Simulation summary

- NbNiAl [F-43m]: MACE-MPA-0 (machine-learned potential) unit-cell volume (12 atoms) 193.3 Å³
- NdSmO2Cl2 [P4mm]: r2SCAN meta-GGA unit-cell volume 109.4 Å³, number of atoms in the cell 6, volume per atom 18.23 Å³
- sodium titanium oxide NaTi2O4 [Imm2, no. 44]: SevenNet-l3i5 (machine-learned potential) unit-cell volume 174.2 Å³, number of formula units Z 2
- ZnVO3 [Cmcm]: SOGGA unit-cell volume 276.7 Å³, number of atoms in the cell 20, volume per atom 13.84 Å³
- WGeC2 [P-4m2, no. 115]: MACE-MPA-0 (machine-learned potential) unit-cell volume (4 atoms) 49.67 Å³, volume per atom 12.42 Å³
- indium gallium sulfide InGaS3 [P-3m1, no. 164]: r2SCAN+rVV10 unit-cell volume 223.3 Å³, number of atoms in the cell 10
- GePbC [P-3m1, no. 164]: r2SCAN+rVV10 unit-cell volume 120.9 Å³, number of atoms in the cell 6
- LiBO2 [P21]: r2SCAN meta-GGA unit-cell volume 74.96 Å³, number of formula units Z 2
- AgCuHgSiTe4 [I-4]: r2SCAN meta-GGA unit-cell volume (Z = 2) 475.0 Å³
- HfVCN [R3m, no. 160]: DFT (PBEsol) unit-cell volume (hexagonal axes, Z = 3) 122.4 Å³
- Cd11GdO7NS4 [P1, no. 1]: r2SCAN meta-GGA unit-cell volume 457.0 Å³, number of atoms in the cell 24, volume per atom 19.04 Å³
- AsSbSTe2 [R3m]: PBE+D3(BJ) unit-cell volume (hexagonal axes) 396.9 Å³, number of atoms in the cell 15, volume per atom 26.46 Å³
- platinum selenide PtSe2 [Pnnm, no. 58]: optB88-vdW unit-cell volume 129.4 Å³, number of formula units Z 2
- YCs2AsSe [P-6m2, no. 187]: SevenNet-l3i5+D3(BJ) (machine-learned potential) unit-cell volume (5 atoms) 219.9 Å³, volume per atom 43.98 Å³
- Mg-Sc-Ni compound MgSc3Ni2 [P4/mmm, no. 123]: r2SCAN+rVV10 unit-cell volume (Z = 1) 108.6 Å³
- Sn6SiGeO16 [Immm, no. 71]: MACE-MPA-0 (machine-learned potential) unit-cell volume 555.2 Å³, number of formula units Z 2, volume per atom 11.57 Å³